Computed values

Calculations on Sc2SiO5 (Cmc21) with MACE-MPA-0 (machine-learned potential) yield a unit cell volume of 379.2 Å³, a number of atoms in the cell of 32 and a volume per atom of 11.85 Å³.
Calculations on monoclinic Cu2Al2TeS3 (C2) with r2SCAN yield a unit cell volume (16 atoms) of 325.8 Å³.